Simulation summary

crystal, symmetry, theory, result
Y5Zn, No. 123, r2SCAN+rVV10, volume of the unit cell 177.0 Å³; number of atoms in the cell 6
PtGe2, Fm-3m, r2SCAN+rVV10, unit cell volume (Z = 4) 215.5 Å³
ZrGe2SiO8, No. 12, DFT (LDA), unit-cell volume 228.0 Å³; number of formula units Z 2
K2BrCl, No. 8, HSEsol, unit cell volume (32 atoms) 1054 Å³
InRh4Se8, No. 216, DFT-r2SCAN, unit-cell volume (Z = 4) 1192 Å³; volume per atom 22.92 Å³
Ba4Zn3Ga5, No. 187, DFT-r2SCAN, cell volume V (12 atoms) 344.3 Å³
La8AsP2NS3, No. 12, DFT-r2SCAN, volume of the conventional unit cell 831.1 Å³; number of formula units Z 2; volume per atom 27.70 Å³
Al3InAs4, P-43m, GFN1-xTB (tight binding), unit-cell volume 180.8 Å³; number of formula units Z 1; volume per atom 22.60 Å³
TaPt2Se6, No. 164, rev-vdW-DF2, conventional cell volume 196.7 Å³; number of formula units Z 1
SnGeSi6, No. 111, PET-OMAD-S (machine-learned potential), unit cell volume (8 atoms) 175.0 Å³
lithium hexafluoromanganate(IV) (Li2MnF6), No. 122, DFT-r2SCAN, conventional cell volume 636.5 Å³; number of atoms in the cell 36
iron(II) oxide (FeO), No. 225, DFT-r2SCAN, conventional cell volume (Z = 4) 77.67 Å³
A15 Mo3Al, No. 223, DFT-HSE06, volume of the unit cell 119.1 Å³; number of formula units Z 2
GdIrGe, No. 62, DFT-r2SCAN, unit cell volume (Z = 4) 228.5 Å³
RbBiGeS4, P21/c, r2SCAN+rVV10, unit cell volume (28 atoms) 753.5 Å³; volume per atom 26.91 Å³
C20H30Br2Th, No. 42, r2SCAN+rVV10, unit cell volume (Z = 4) 2090 Å³; volume per atom 9.860 Å³
AlSiP, No. 160, PET-OMAD-S (machine-learned potential), "unit-cell volume (hexagonal axes, Z = 6) 367.3 Å³; volume per atom 20.41 Å³"
ScPO4, I-4, DFT-PBE, unit cell volume 264.3 Å³; number of atoms in the cell 12
LiAlTe2, I-42d, DFT-r2SCAN, cell volume V (16 atoms) 482.6 Å³
AgGaTeSe, I212121, r2SCAN+rVV10, cell volume 436.2 Å³; number of atoms in the cell 16
Cs2NaBiCl6, Fm-3m, r2SCAN+rVV10, volume of the conventional unit cell (40 atoms) 1248 Å³; volume per atom 31.21 Å³
AlBN2, No. 187, DFT (LDA), unit cell volume (4 atoms) 47.33 Å³
SrCa2Cu9, No. 166, DFT-PBEsol, unit cell volume (hexagonal axes) 576.6 Å³; number of formula units Z 3
TaPd2Cu, No. 123, DFT-PBEsol, unit cell volume 57.69 Å³; number of atoms in the cell 4